Simulation summary

Task: estimate the DFT-r2SCAN result for Y3Ag (space group P4/mmm).
Answer: reflectance (450 nm) 46 %, reflectance (550 nm) 49 %, reflectance (633 nm) 54 % and reflectance (650 nm) 54 %

Task: estimate the DFT-r2SCAN result for ordered Mg₀.₅Zn₀.₅Ag₃ (space group P-6m2, no. 187).
Answer: reflectance (450 nm) 80 %, reflectance (550 nm) 92 %, reflectance (633 nm) 93 % and reflectance (650 nm) 93 %

Q: What does DFT-r2SCAN give for Ti₂RhIr (space group Fm-3m, no. 225)?
A: The reflectance (450 nm) is 47 %, the reflectance (550 nm) is 44 %, the reflectance (633 nm) is 39 % and the reflectance (650 nm) is 39 %.

Q: What does r2SCAN+rVV10 give for SnAsSe₄ (space group C2/m, no. 12)?
A: The reflectance (450 nm) is 38 %, the reflectance (550 nm) is 34 %, the reflectance (633 nm) is 30 % and the reflectance (650 nm) is 30 %.